Cu2ZrTe2Se (space group C2/m)
functional: r2SCAN
Cu 3d electron count per atom (filled states): 9.8
occupied Cu 3d band center relative to the valence band maximum: -2.93 eV
Zr 4d electron count per atom (filled states): 2.9
occupied Zr 4d band center relative to the valence band maximum: -3.18 eV
Te 5s electron count per atom (filled states): 1.8
occupied Te 5s band center relative to the valence band maximum: -11.73 eV